DFT results

CsCl-type IrAl was studied in r2SCAN, where its energy of the highest-frequency phonon mode equals 54 meV.
SrPt4Ge12 [Im-3] was studied in r2SCAN, where its energy of the highest-frequency phonon mode equals 28 meV.